HSE06 predicts that ScNi4Pb [Cmmm] has a unit-cell volume of 177.2 Å³, a number of formula units Z of 2 and a volume per atom of 14.77 Å³.